Calculated properties

Q: What does r2SCAN give for SrFe2Sn2 in Pmmn?
A: The density of states at the Fermi energy including spin-orbit interaction is 0.57 per eV per atom.

Task: estimate the r2SCAN+rVV10 result for Sc3Te2Se2 in C2/m.
Answer: density of states at the Fermi energy including spin-orbit interaction 0.33 per eV per atom

Task: estimate the r2SCAN result for Sr5AuZn4 in P4/mmm.
Answer: density of states at the Fermi energy including spin-orbit interaction 0.67 per eV per atom

Q: What does r2SCAN give for TiTa4W in C2/m?
A: The density of states at the Fermi energy including spin-orbit interaction is 1.18 per eV per atom and the SOC-corrected cohesive energy is 7.05 eV atom⁻¹.

Task: estimate the r2SCAN result for Sc4Pt in I4/m.
Answer: density of states at the Fermi energy including spin-orbit interaction 0.53 per eV per atom and SOC-corrected cohesive energy 4.78 eV atom⁻¹

Q: What does r2SCAN give for FePt7Cu4 in C2/m?
A: The density of states at the Fermi energy including spin-orbit interaction is 0.57 per eV per atom and the SOC-corrected cohesive energy is 4.85 eV atom⁻¹.

Task: estimate the r2SCAN+rVV10 result for Tl2AgPbBr6 in P21/c.
Answer: density of states at the Fermi energy including spin-orbit interaction 0.24 per eV per atom

Task: estimate the r2SCAN+rVV10 result for Sc4AsTe4 in C2/m.
Answer: density of states at the Fermi energy including spin-orbit interaction 0.30 per eV per atom